Q: What does r2SCAN+rVV10 give for orthorhombic AsCaSbSrZn in Cmc21, #36 (at 600 kelvin)?
A: The 50% thermal conductivity accumulation frequency at 100 nm grain size is 46 cm^-1 and the 90% thermal conductivity accumulation frequency at 100 nm grain size is 146 cm^-1.

Q: What does r2SCAN give for triclinic Ga2O14P4Sr in P-1, #2 (at 300 kelvin)?
A: The 50% thermal conductivity accumulation frequency at 100 nm grain size is 98 cm^-1 and the 90% thermal conductivity accumulation frequency at 100 nm grain size is 264 cm^-1.

Task: estimate the r2SCAN result for AgSbO3 in C2/m (at 600 K).
Answer: 50% thermal conductivity accumulation frequency at 100 nm grain size 83 cm^-1 and 90% thermal conductivity accumulation frequency at 100 nm grain size 498 cm^-1